Calculated properties

Crystal & Symmetry & Method & Remark & Result \\
\hline
RuLiGe & No. 63 & r²SCAN & - & unit-cell volume (12 atoms) 159.1 Å³ \\
B$_6$As (boron subarsenide) & No. 166 & PET-OMat-S+D3(BJ) (machine-learned potential) & - & unit-cell volume (hexagonal axes) 381.6 Å³; number of formula units Z 6; volume per atom 9.085 Å³ \\
CaNaAs & No. 216 & PBEsol & - & unit-cell volume (Z = 4) 325.7 Å³ \\
Li2ZnSn & F-43m & PBEsol & - & unit-cell volume 265.3 Å³; number of formula units Z 4 \\
ThIr2 & Fd-3m & PBEsol & - & unit-cell volume 442.0 Å³; number of atoms in the cell 24 \\
Sr3WP4 & P-421c & r²SCAN & - & unit-cell volume (16 atoms) 426.6 Å³ \\
CaO (burnt lime) & - & r²SCAN & - & unit-cell volume (8 atoms) 110.2 Å³ \\
Zn$_3$Mg$_5$O$_8$ & No. 139 & r²SCAN & - & unit-cell volume 302.7 Å³; number of formula units Z 2; volume per atom 9.460 Å³ \\
Na16Tl4GeTe12 & I23 & HSE06 & - & unit-cell volume (66 atoms) 2039 Å³ \\
Hg$_4$SeTe$_3$ & No. 115 & PBEsol & doubtful: two programs disagree under PBEsol & unit-cell volume (8 atoms) 264.3 Å³; volume per atom 33.03 Å³ \\
CdPd$_2$Ti & No. 123 & PBE & - & unit-cell volume 67.90 Å³; number of atoms in the cell 4 \\
Ca$_2$As$_2$O$_7$ (dicalcium diarsenate) & No. 5 & r²SCAN & - & unit-cell volume 316.6 Å³; number of formula units Z 2 \\
Cs4Cl3Br & Pmmm & LDA & - & unit-cell volume (8 atoms) 260.2 Å³ \\
InFeO$_3$ & No. 160 & HSE06 & - & unit-cell volume (hexagonal axes) 176.1 Å³; number of atoms in the cell 15 \\
AlIn$_5$P$_6$ & No. 115 & PBEsol & - & unit-cell volume 293.7 Å³; number of atoms in the cell 12; volume per atom 24.48 Å³ \\
CdZn$_3$RhSc & No. 160 & r²SCAN & - & unit-cell volume (hexagonal axes) 281.0 Å³; number of atoms in the cell 18 \\